C15 ZrFe₂ | B3LYP | cell volume (Z = 8) 379.9 Å³
Tl2HfTe3 in P21/m | HSE06 | unit cell volume (Z = 2) 415.0 Å³
CsRhPtPb₂ in C2/m, No. 12 | PBE | unit-cell volume 614.2 Å³ | number of formula units Z 4 | volume per atom 30.71 Å³
ordered NiSn₀.₅Ge₁.₅ in Pn3̄m, No. 224 | LDA | unit cell volume 190.9 Å³ | number of atoms in the cell 12
ScPtSi₂ in Pnma, No. 62 | r2SCAN | unit cell volume 271.5 Å³ | number of formula units Z 4
ZrSnSe₄ in Cmmm, No. 65 | PBEsol | unit cell volume (Z = 2) 317.3 Å³
PtNiSi₂ in Pmn2₁, No. 31 | PET-OMAD-S (machine-learned potential) | unit cell volume 107.5 Å³ | number of formula units Z 2
CaPt₃O₆ in Cmmm, No. 65 | r2SCAN+rVV10 | conventional cell volume (Z = 2) 235.4 Å³